DFT results

Compound	Symmetry	Case	Theory	Remark	Electronic heat capacity coefficient γ [mJ/(mol K²)]	experiment
TiCo5	Cm, #8	-	PBEsol+DMFT	-	53.718	-
Nb3Au2	I4/mmm, #139	-	PBEsol+DMFT	-	9.390	-
Ti2V2C3N	R-3m	(11-20) surface, 5.9 Å film	PBEsol+DMFT	-	11.824	-
NbTe2	P63/mmc, #194	-	PBEsol+DMFT	-	6.063	NbTe2 (C2/m): Sommerfeld coefficient 3 mJ/(mol K²)
Co5Al3	Cmmm	-	PBEsol+DMFT	-	149.20	-
Zr2TiCu	P4/mmm, #123	-	PBEsol+DMFT	-	7.248	-
Zr4MoC4	I4/m, #87	-	PBEsol+DMFT	doubtful: differences from other cells or methods may come from unequal k-meshes, smearings or other settings	9.639	-
PtRhB2	I-4m2, #119	4.5 GPa	PBEsol+DMFT	-	5.372	-
MgRh2Zn	Fm-3m, #225	-	PBEsol+DMFT	-	5.092	-
VNiBi	P63/mmc, #194	-	PBEsol+DMFT	not the ground state	28.719	-
Ag3Pt3NiSn	Amm2, #38	-	PBEsol+DMFT	-	14.672	-
BaCo2Ge2	I4/mmm, #139	-	PBEsol+DMFT	-	5.230	-